Simulation summary

1. aluminium hydride (Pnnm, #58): GGA-PBEsol cell volume (Z = 6) 229.5 Å³
2. Li$_8$TiS$_6$ (P6$_3$cm, #185): r²SCAN cell volume 545.7 Å³, number of atoms in the cell 30
3. CoAl$_3$ (P6$_3$/mmc, #194): r²SCAN cell volume (8 atoms) 110.0 Å³
4. BaRh$_2$AsP (I4mm, #107): r²SCAN cell volume (Z = 2) 206.1 Å³
5. Ag$_2$MgBe$_3$Al$_2$Te$_8$ (P1, #1): r2SCAN+rVV10 cell volume 439.4 Å³, number of atoms in the cell 16
6. rubidium hydride (Pm$\bar{3}$m, #221): HSE cell volume 46.38 Å³, number of atoms in the cell 2
7. Co4BC (Fdd2): GGA-PBEsol cell volume (Z = 8) 430.0 Å³
8. NpRh$_2$Ge$_2$ (I4/mmm, #139): r²SCAN cell volume 179.1 Å³, number of atoms in the cell 10
9. NbCo$_2$B$_4$ (Immm, #71): BEEF-vdW cell volume 119.2 Å³, number of atoms in the cell 14
10. C$_4$H$_5$GdN$_2$O$_7$S (P2$_1$/c, #14): r2SCAN+rVV10 cell volume (Z = 4) 829.6 Å³, volume per atom 10.37 Å³
11. Ti$_4$SnBiN$_2$ (P$\bar{6}$m2, #187): r2SCAN+SOC cell volume (Z = 1) 119.7 Å³
12. rubidium thulium double tungstate (P$\bar{3}$m1, #164): HSE cell volume (Z = 1) 242.2 Å³, volume per atom 20.18 Å³